Q: What does SevenNet-l3i5 (machine-learned potential) give for strontium aluminum bismuth oxide (Sr2AlBiO6) (Fm-3m)?
A: The unit cell volume (40 atoms) is 523.7 Å³.

Q: What does DFT (LDA) give for ZrPt2S2Se4 (P3m1)?
A: The unit cell volume (9 atoms) is 180.1 Å³.

Q: What does DFT-r2SCAN give for silver?
A: The unit cell volume is 69.14 Å³, the number of atoms in the cell is 4 and the volume per atom is 17.28 Å³.

Q: What does PET-MAD-S 1.6 (machine-learned potential) give for intermetallic MoAl (Fd-3m)?
A: The unit cell volume is 238.6 Å³ and the number of formula units Z is 8.

Task: estimate the MACE-MPA-0 (machine-learned potential) result for hafnium titanium oxide (HfTi2O6) (C2).
Answer: unit cell volume (18 atoms) 371.2 Å³

Task: estimate the DFT-PBEsol result for barium strontium hafnium sulfide (BaSrHfS4) (P21/m).
Answer: unit cell volume 389.3 Å³, number of atoms in the cell 14 and volume per atom 27.81 Å³

Task: estimate the EAM (force field) result for intermetallic PtAgCu2 (P4mm) (remark: doubtful: it relaxed to a cell whose proportions differ from the given one's by over 8%).
Answer: unit cell volume (4 atoms) 54.96 Å³

Task: estimate the HSEsol+SOC result for intermetallic TaCu2Al (Cmmm).
Answer: unit cell volume 108.9 Å³ and number of formula units Z 2

Q: What does DFT-r2SCAN give for Sc2ZrN3 (I4/mmm)?
A: The unit cell volume is 139.0 Å³ and the number of formula units Z is 2.

Task: estimate the DFT-r2SCAN result for BaSr3N2H2 (Cm).
Answer: unit cell volume 331.8 Å³ and number of formula units Z 2

Q: What does PET-OMAD-S (machine-learned potential) give for cuprite cuprous oxide?
A: The unit cell volume is 75.41 Å³ and the number of formula units Z is 2.

Task: estimate the r²SCAN+D3(BJ) result for Sn4Se5S3 (Cm).
Answer: unit cell volume 602.7 Å³ and number of formula units Z 2

Task: estimate the DFT-r2SCAN result for intermetallic BaAgIn6 (P4/mmm).
Answer: unit cell volume (Z = 1) 222.3 Å³

Q: What does r²SCAN+rVV10 give for lutetium carbodiimide (R32)?
A: The unit cell volume (hexagonal axes) is 494.3 Å³, the number of formula units Z is 3 and the volume per atom is 14.98 Å³.

Task: estimate the r²SCAN+D3(BJ) result for K2AgAuSe2 (C2/m).
Answer: unit cell volume 337.4 Å³ and number of formula units Z 2

Q: What does AM05 give for In3BN3P (P3m1)?
A: The unit cell volume is 117.5 Å³ and the number of formula units Z is 1.

Task: estimate the MACE-MPA-0 (machine-learned potential) result for Ti2SiGe (Pmmm).
Answer: unit cell volume 61.83 Å³ and number of formula units Z 1

Task: estimate the PET-OMAD-S (machine-learned potential) result for intermetallic ZrNb2Al (P4/mmm).
Answer: unit cell volume 73.28 Å³, number of formula units Z 1 and volume per atom 18.32 Å³

Q: What does TM give for Sr3OTe2 (P-3m1)?
A: The unit cell volume (Z = 1) is 175.4 Å³.

Q: What does DFT-PBEsol give for intermetallic HfZnIn2 (C2/m)?
A: The unit cell volume (8 atoms) is 154.3 Å³.

Task: estimate the DFT-r2SCAN result for intermetallic Tc5CoIr2 (Amm2).
Answer: unit cell volume 219.4 Å³ and number of atoms in the cell 16

Task: estimate the LAK result for indium gallium aluminum phosphide (InGa2Al3P6) (P31m).
Answer: unit cell volume 260.9 Å³ and number of formula units Z 1

Q: What does r²SCAN+U give for KVCl2F2 (P4/mbm)?
A: The unit cell volume (Z = 2) is 244.2 Å³.

Q: What does DFT-PBEsol give for rubidium silver telluride (RbAgTe) (P-6m2)?
A: The unit cell volume (Z = 1) is 100.6 Å³ and the volume per atom is 33.53 Å³.

Q: What does r²SCAN+rVV10 give for yttrium indium nitride (YInN2) (P4/mmm)?
A: The unit cell volume (Z = 1) is 54.79 Å³.

Q: What does HSE03 give for BaPt2Au4 (I4/mmm)?
A: The unit cell volume (14 atoms) is 278.6 Å³.

Q: What does DFT-r2SCAN give for barium cobalt nickel germanide (Ba6Co2NiGe3) (Cm) (remark: doubtful)?
A: The unit cell volume is 890.4 Å³ and the number of formula units Z is 2.

Task: estimate the r²SCAN+U+rVV10 result for cobalt titanium chloride (Co2TiCl7) (P2/c).
Answer: unit cell volume (Z = 2) 513.4 Å³

Q: What does MACE-MPA-0 (machine-learned potential) give for GeSi10C (P3m1)?
A: The unit cell volume is 228.8 Å³ and the number of atoms in the cell is 12.

Task: estimate the PET-OMat-S (machine-learned potential) result for Fe2AuNi4 (Imm2).
Answer: unit cell volume (Z = 2) 169.9 Å³

Task: estimate the DFT-r2SCAN result for Na3GaP2O8 (C2/m).
Answer: unit cell volume (Z = 2) 309.0 Å³

Q: What does DFT-PBE give for TaSiC2 (P-4m2)?
A: The unit cell volume (Z = 1) is 49.99 Å³.